monoclinic Hf3S4Se2 (No. 12), 2D sheet, number of layers: 1 by PBE+D3(BJ) => cleavage energy 0.39 J/m²
trigonal Pt2Se3Te (No. 156), 2D sheet, 3 layers thick by PBE+D3(BJ) => cleavage energy 0.81 J/m²
monoclinic BiSbSeTe2 (No. 10), 2D sheet, 2 layers thick by optB88-vdW => cleavage energy 0.36 J/m²
trigonal HfSSe (No. 156), 2D sheet, 5 layers thick by PBE+D3(BJ) => cleavage energy 0.45 J/m²
trigonal MoSSe (No. 164), 2D sheet, number of layers: 1 by PET-MAD-S 1.6+D3(BJ) (machine-learned potential) => cleavage energy 0.45 J/m²
rhombohedral MgSbSe3 (No. 148), 2D sheet, 3 layers thick by PBE+D3(BJ) => cleavage energy 0.37 J/m²
α-GaGeTe, 2D sheet, 2 layers thick by PBE+D3(BJ) => cleavage energy 0.33 J/m²
tetragonal SnPbO2 (No. 129), 2D sheet, 2 layers thick by rev-vdW-DF2 => cleavage energy 0.40 J/m²